Simulation summary

gallium antimonide, two-dimensional structure, double layer, interlayer rotation 180°, Sb–Sb eclipsed across the interface by r2SCAN+D3(BJ) -> density of states within about 0.2 eV of the Fermi energy 0.392 states/eV per atom, interlayer binding energy E_b of the two sheets 0.351 J m⁻²